Simulation summary

Compound & Space group & Method & Remark & Alloy formation enthalpy from the P-43m parent compounds Ag3TlTiS4 and Au3TlTiS4 [meV per atom] \\
\hline
tetragonal Ag2AuS4TiTl & No. 111 & r2SCAN+SOC & doubtful: it includes the strain energy of another functional's geometry & -0.395 \\